Simulation summary

tin sesquiselenide [#164] was studied in the Boltzmann equation for a metal (r2SCAN, scaled by Ziman's formula, with PBEsol's spin-orbit correction), where its phonon contribution to the resistivity at 77 K from Ziman's formula with the r2SCAN functional and any spin-orbit coupling (SOC) correction equals 27.13 micro-ohm cm.
ordered Hf0.5Ti0.5C [#166] was studied in the Boltzmann equation for a metal (r2SCAN, scaled by Ziman's formula, with PBEsol's spin-orbit correction), where its phonon contribution to the resistivity at 77 K from Ziman's formula with the r2SCAN functional and any spin-orbit coupling (SOC) correction equals 0.83 micro-ohm cm.